RuSi₂ (space group Fm3̄m, cubic) was studied in DFT (PBEsol), where its cell volume V (12 atoms) equals 178.4 Å³.
Rh₄Sc₄TeS₃ (space group P4̄3m, cubic) was studied in r2SCAN+D3(BJ)-ATM, where its volume of the unit cell equals 214.5 Å³, its number of formula units Z equals 1 and its volume per atom equals 17.87 Å³.
Within r2SCAN meta-GGA, PtSiGe (space group I4̄, tetragonal) is found to have a unit cell volume of 408.6 Å³ and a number of formula units Z of 8.
Within r2SCAN+rVV10, Sn₄Se₃S (space group Pm, monoclinic) is found to have a unit cell volume of 212.5 Å³ and a number of atoms in the cell of 8.
CaAlGeH (space group P3m1) was studied in PBE0, where its unit-cell volume equals 70.66 Å³ and its number of atoms in the cell equals 4.
Within PET-MAD-S 1.6 (machine-learned potential), PdSrTe (space group P6̄m2, hexagonal) is found to have a volume of the unit cell (3 atoms) of 80.52 Å³ and a volume per atom of 26.84 Å³.
Within r2SCANh, Sn₃Ba₂O₈ (space group C2/m, monoclinic) is found to have a unit-cell volume of 418.1 Å³ and a number of formula units Z of 2.
InSc₂N₃ (space group P4/nmm, tetragonal) was studied in PET-OMat-S (machine-learned potential), where its volume of the conventional unit cell (12 atoms) equals 144.6 Å³.
PbMnGeO5 (space group Pbam) was studied in r2SCAN+U, where its cell volume (Z = 4) equals 378.2 Å³ and its volume per atom equals 11.82 Å³.
Within SevenNet-0+D3(BJ) (machine-learned potential), Zn₂HgS₂Se (space group Imm2, orthorhombic) is found to have a conventional cell volume of 269.5 Å³ and a number of formula units Z of 2.
ZrCa₄N₄ (space group P1̄, triclinic) was studied in r2SCAN meta-GGA, where its volume of the unit cell equals 305.3 Å³, its number of atoms in the cell equals 18 and its volume per atom equals 16.96 Å³.
Within DFT (PBEsol), SnSi₇ (space group P3m1, trigonal) is found to have a cell volume V of 172.9 Å³ and a number of atoms in the cell of 8.
Within HSE06 hybrid DFT, ZnCu₂SiSe₂S₂ (space group Pc, monoclinic) is found to have a unit cell volume of 318.9 Å³ and a number of atoms in the cell of 16.
4H-ZnS (space group P63mc) was studied in r2SCAN meta-GGA, where its volume of the conventional unit cell equals 155.3 Å³, its number of formula units Z equals 4 and its volume per atom equals 19.42 Å³.
Within DFT (PBE), Pt₃Zn₂O₈ (space group R3̄m, rhombohedral) is found to have a cell volume V (hexagonal axes, Z = 3) of 470.7 Å³.
InCaI₃ (space group R3m, rhombohedral) was studied in rVV10, where its conventional cell volume (hexagonal axes, Z = 3) equals 694.4 Å³ and its volume per atom equals 46.29 Å³.